DFT results

Task: estimate the DFT (r2SCAN) result for RuRh₂IrGa₄ [R-3m].
Answer: mean atoms-in-molecules (AIM) charge on Ru -0.61 e, mean atoms-in-molecules (AIM) charge on Rh -0.62 e, mean atoms-in-molecules (AIM) charge on Ir -1.02 e and mean atoms-in-molecules (AIM) charge on Ga 0.72 e